Computed values

Task: estimate the GGA-PBEsol result for monoclinic Cu$_2$CdPbS$_3$Te (space group Cm).
Answer: mean distance from the Cu site to its 4 nearest neighbours 2.349 Å